Calculated properties

crystal; symmetry; case; functional; result
Hf2CSe; P63/mmc; +1.6% biaxial strain in the (0001) plane; WC; average DOS within approximately ±0.2 eV of the Fermi level 0.181 states/eV per atom
La-Ru-Sn compound La3Ru2Sn7; Cmmm; -; r²SCAN; "single-crystal elastic constant C44 28.8 GPa; single-crystal elastic constant C55 40.4 GPa; single-crystal elastic constant C66 26.0 GPa"